Calculated properties

compound  space group  method  remark  result
orthorhombic IrC₂  Immm, #71  DFT-PBEsol  -  volume of the conventional unit cell 58.72 Å³; number of atoms in the cell 6
Sn6SiGe5  Cm  DFT-PBEsol  doubtful: it relaxed to a cell whose proportions differ from the given one's by over 8%  volume of the unit cell (24 atoms) 676.6 Å³; volume per atom 28.19 Å³